DFT results

At the DFT (r2SCAN) level, KRu$_2$P$_2$ in I4/mmm, tetragonal shows a net moment per formula unit of 0.00 μB.
According to DFT (LDA), ZrTiC$_2$ in R-3m, rhombohedral has a total spin moment per formula unit of 0.00 μB.
According to r2SCAN+U, TlVCl$_3$ in Pnma, orthorhombic has a magnetic moment of 0.00 μB per formula unit.
At the DFT (r2SCAN) level, Li$_2$Sc$_3$Ti$_2$Ga$_3$H$_8$ in P4/mmm, tetragonal shows a magnetic moment per formula unit of 0.00 μB.
According to DFT-PBEsol, Hf5Al3N in P63/mcm has a magnetic moment per formula unit of 0.00 μB.
At the r2SCAN+rVV10 level, HgCd$_2$Te$_2$Se in I-4m2, tetragonal shows a net magnetic moment of 0.00 μB per formula unit.
At the r2SCAN+U+rVV10 level, CsMnBrCl$_3$ in Cmcm, orthorhombic (remark: the magnetic order is undecided) shows a magnetic moment of 4.00 μB per formula unit.
According to DFT (r2SCAN), ZrTi$_2$Fe$_4$As$_4$ in Pm, monoclinic has a net moment of 0.00 μB/formula unit.
At the PW91 level, MnCo$_2$Ge in Fm-3m, cubic shows a net moment of 5.00 μB/formula unit.
According to r2SCAN+U, U$_2$O$_3$ in P-3m1, trigonal has a magnetic moment of 0.00 μB/formula unit.
According to DFT (r2SCAN), NaCaNb$_2$O$_6$ in Pmn2$_1$, orthorhombic has a total moment μ$_{tot}$ of 0.00 μB per formula unit.
According to DFT (r2SCAN), Hf2Ti3Cu2 in R3m has a total moment μ$_{tot}$ of 0.00 μB per formula unit.